Computed values

formula, space group, functional, magnetic moment per formula unit [μB]
KZnAsO4, "I-4, #82", r2SCAN meta-GGA, 0.00